Simulation summary

When Mg2Sn2Se3Te (space group Cm) (-3% biaxial strain in the (100) plane) is calculated with r2SCAN, the longest Sn bond length in the first coordination shell is 3.101 Å and the out-of-plane strain ε_⊥ for the (100) orientation is 2.408 %.
We ran r2SCAN+U+rVV10 on the (103) surface of HgNi2O4 (space group I41/amd) (remark: may be polar) and found that its surface energy σ is 1.15 J m⁻².
When Lu2SiO5 (space group P21/c) is calculated with r2SCAN, the elastic tensor component C11 is 242 GPa, the elastic tensor component C12 is 127 GPa, the elastic tensor component C13 is 29.3 GPa, the elastic tensor component C22 is 300 GPa, the elastic tensor component C23 is 110 GPa and the elastic tensor component C33 is 208 GPa.
We ran HSE06 on K on Ba's site in BaAg2SnSe4 (space group I222) and found that its (0/1−) acceptor level above the valence band is 0.03 eV and its (0/1−) acceptor level below the conduction band is 0.83 eV.
When Sr5In4Ga (space group P4/mmm) is calculated with r2SCAN, the volume-specific absorption cross-section σ_abs/V of a small sphere in H₂O (400–700 nm) is 29 μm²/μm³ and the volume-specific absorption cross-section σ_abs/V of a small sphere in H₂O (700–1350 nm) is 6.5 μm²/μm³.
When In4SnTe4 (space group Pa-3) is calculated with BEEF-vdW, the atomic volume is 37.1 Å³ per atom.
When SrPdAl5 (space group P4/mmm) is calculated with r2SCAN, the volume-specific absorption cross-section σ_abs/V of a small sphere in H₂O (400–700 nm) is 13 μm²/μm³ and the volume-specific absorption cross-section σ_abs/V of a small sphere in H₂O (700–1350 nm) is 4.8 μm²/μm³.
When La3PS2 (space group Immm) is calculated with r2SCAN+rVV10, the DOS(E_F) is 0.41 per eV per atom.
When Ge2TeS2 (space group Cc) is calculated with r2SCAN+rVV10, the distance between the nearest germanium and sulfur atoms is 2.21 Å and the distance between the nearest germanium and tellurium atoms is 2.57 Å.
When the ZnS1−xSex (x = 0.9375)/HgxZn1−xS (x = 0.5625) heterojunction on a (001) ZnSe substrate is calculated with HSE06 + spin-orbit coupling, the conduction band offset of the second layer with respect to the first layer is -1.151 eV, the valence band offset of the first layer with respect to the second layer is 0.207 eV, the computed band gap E_g of the first layer is 2.345 eV and the computed band gap E_g of the second layer is 1.400 eV.
We ran r2SCAN+rVV10 on SnP2O6 (space group P21/c) and found that its mean Bader atomic volume of tin is 24.0 Å^3, its mean Bader atomic volume of phosphorus is 2.9 Å^3 and its mean Bader atomic volume of oxygen is 16.4 Å^3.
We ran r2SCAN+rVV10 with HSE06 band edges on a ZnAl2O4(100)/NdOCl(001) heterostructure (remark: 4f levels left out) and found that its valence band offset of the film with respect to the substrate is -0.64 eV and its conduction band offset of the film with respect to the substrate is -0.54 eV.
When BaPt2P3 (space group P21/c) is calculated with r2SCAN, the energy separation between the two highest valence bands is 0.07 eV.
We ran r2SCAN+rVV10 on BaTe2 (space group Pnma) and found that its rigidity modulus is 22.9 GPa, its tensile modulus is 56.9 GPa, its ν is 0.24, its mass density is 5.96 g/cm3, its bulk modulus is 37.0 GPa and its universal elastic anisotropy (A_U) is 0.42.
We ran r2SCAN with HSE06's shift on amorphous Ti58Nb19Al14La9 oxide (remark: a learned potential made the glass) and found that its computed E_Tauc is 4.161 eV and its n at 633 nm is 2.273.
When Y3RhPt (space group P21/c) is calculated with r2SCAN, the atomic volume is 24.6 Å³ per atom.
We ran HSE06 on N vacancy in BeAl2SiN4 (space group I-42m) and found that its (0/1−) acceptor level above the valence band is 4.63 eV and its (0/1−) acceptor level below the conduction band is 0.06 eV.
When Sr5Mg3 (space group P4/mmm) is calculated with r2SCAN, the imaginary dielectric function ε_2 (interband only) at 0.5 eV is 51, the imaginary dielectric function ε_2 (interband only) at 0.75 eV is 23, the imaginary dielectric function ε_2 (interband only) at 1 eV is 18, the imaginary dielectric function ε_2 (interband only) at 1.25 eV is 17, the imaginary dielectric function ε_2 (interband only) at 1.5 eV is 10 and the imaginary dielectric function ε_2 (interband only) at 2 eV is 4.3.
When Ba4Mn3HfO12 (space group R-3m) is calculated with HSE06, the computed band gap is 3.88 eV.
We ran r2SCAN on HoRu4B4 (space group I41/acd) and found that its CIE L* is 80, its CIE a* is -1, its color parameter b* is 3 and its CIELAB chroma C* is 3.
When BiMn2O2(AsO4) (space group Pnma) is calculated with HSE06, the computed band gap is 3.12 eV.
We ran HSE06 on InCr5Se8 (space group F-43m) and found that its computed band gap is 0.19 eV.
We ran HSE06 on Mg3In2S6 (space group R3) and found that its computed band gap is 2.73 eV.
We ran r2SCAN+rVV10 on cubic CdSe(110) with a TaSi2(0001) overlayer (remark: this method failed a lab check: work of separation) and found that its work per unit area to separate the interface into two free surfaces is 1.23 J m⁻².
We ran r2SCAN + spin-orbit coupling on Rb2Y2Se3S (space group P3m1) and found that its VB spin splitting is 0.00 meV and its conduction-electron spin splitting is 0.00 meV.
We ran r2SCAN and r2SCAN+rVV10 on Bi(AsF6)F2 (space group P21/m) (remark: has imaginary modes) and found that its high-frequency dielectric constant is 2.45, its RI is 1.57, its birefringence is 0.072, its reflectance R (hν < E_g) is 0.049, its optical polarizability is 10.6 Å³ per formula unit and its frequency of the highest polar LO mode is 774 1/cm.
We ran r2SCAN with HSE06 band edges on Mg on La's site in LaSb3O9 (space group Cmcm) (remark: further charges may be stable) and found that its no. of unpaired e⁻ (charge 0) is 1 and its no. of unpaired e⁻ (charge -1) is 0.00.
When Ac2O3 (space group P-3m1) (temperature: 300) is calculated with Boltzmann equation in PET-MAD, on a structure that the potential relaxed and DFT didn't, the off-diagonal fraction κ_OD/κ_L at room temperature (phonon Boltzmann transport, MLFF) is 2.51 %, the proportion of heat-carrying phonon scattering due to 4-phonon interactions at room temperature (Peierls-Boltzmann equation, machine-learning force field) is 11.3 %, the MFP below which phonons contribute 50% of κ_lat at room temperature (ML potential, BTE) is 23.5 nm, the lattice contribution to the a-axis thermal conductivity at room temperature (MLFF + BTE) is 6.62 W/(m·K), the MLIP-BTE κ_l ∥ b at room temperature is 6.62 W/(m·K) and the κ_ph ∥ c (300 K, BTE, ML potential) is 4.75 W/(m·K).
When LiRuF6 (space group P312) (+2% biaxial strain in the (11-20) plane) is calculated with HSE06, the min. optical phonon freq. at Γ (imag. as negative) is 109.7 1/cm.
We ran r2SCAN + spin-orbit coupling on C19H12BrN (space group P-1) and found that its r²SCAN bandgap including SOC is 2.78 eV.
When monolayer MoSe2 on Ti2CCl2 is calculated with r2SCAN+rVV10, the work of separation without relaxation is 0.282 J m⁻², the monolayer–substrate separation is 3.373 Å, the work function Φ of the contact is 4.619 eV and the vacuum level shift on adding the 2D layer is 0.117 eV.
We ran r2SCAN+rVV10 on Pb(100)/ML WSe2 and found that its work of separation without relaxation is 0.346 J m⁻², its monolayer–substrate separation is 3.43 Å, its work function Φ of the contact is 3.98 eV and its vacuum level shift on adding the 2D layer is 0.168 eV.